DFT results

When Tl6SnCl8 (space group R-3) is calculated with r²SCAN with spin–orbit coupling, the spin-orbit-induced spin splitting in the valence band is 0.00 meV, the valence-band spin-splitting strength α$_{v}$ is 0.00 eV Å, the SOC-induced conduction-band spin splitting is 0.00 meV and the spin-splitting parameter α of the conduction band is 0.00 eV Å.
When CaNiF$_{6}$ (space group R$\bar{3}$) is calculated with r²SCAN with spin–orbit coupling, the spin-orbit-induced spin splitting in the valence band is 0.00 meV, the valence-band spin-splitting strength α$_{v}$ is 0.00 eV Å, the SOC-induced conduction-band spin splitting is 0.00 meV and the spin-splitting parameter α of the conduction band is 0.00 eV Å.
We ran r²SCAN with spin–orbit coupling on Rb$_{2}$KTl$_{3}$Br$_{6}$ (space group C2/m) and found that its spin-orbit-induced spin splitting in the valence band is 0.00 meV, its valence-band spin-splitting strength α$_{v}$ is 0.00 eV Å, its SOC-induced conduction-band spin splitting is 0.00 meV and its spin-splitting parameter α of the conduction band is 0.00 eV Å.
When Cs$_{3}$Bi (space group Fm$\bar{3}$m) is calculated with r²SCAN with spin–orbit coupling, the spin-orbit-induced spin splitting in the valence band is 0.00 meV, the valence-band spin-splitting strength α$_{v}$ is 0.00 eV Å, the SOC-induced conduction-band spin splitting is 0.00 meV and the spin-splitting parameter α of the conduction band is 0.00 eV Å.
When K$_{2}$GeTe$_{4}$ (space group P2$_{1}$/c) is calculated with r²SCAN with spin–orbit coupling, the spin-orbit-induced spin splitting in the valence band is 0.00 meV, the valence-band spin-splitting strength α$_{v}$ is 0.00 eV Å, the SOC-induced conduction-band spin splitting is 0.00 meV and the spin-splitting parameter α of the conduction band is 0.00 eV Å.
When C$_{17}$H$_{13}$N$_{3}$O (space group P$\bar{1}$) is calculated with r²SCAN with spin–orbit coupling, the spin-orbit-induced spin splitting in the valence band is 0.00 meV, the valence-band spin-splitting strength α$_{v}$ is 0.00 eV Å, the SOC-induced conduction-band spin splitting is 0.00 meV and the spin-splitting parameter α of the conduction band is 0.00 eV Å.
When LiMgAsO$_{4}$ (space group Pnma) is calculated with r²SCAN with spin–orbit coupling, the spin-orbit-induced spin splitting in the valence band is 0.00 meV, the valence-band spin-splitting strength α$_{v}$ is 0.00 eV Å, the SOC-induced conduction-band spin splitting is 0.00 meV and the spin-splitting parameter α of the conduction band is 0.00 eV Å.
We ran r²SCAN with spin–orbit coupling on KP3O8 (space group P-3) and found that its spin-orbit-induced spin splitting in the valence band is 0.00 meV, its valence-band spin-splitting strength α$_{v}$ is 0.00 eV Å, its SOC-induced conduction-band spin splitting is 0.00 meV and its spin-splitting parameter α of the conduction band is 0.00 eV Å.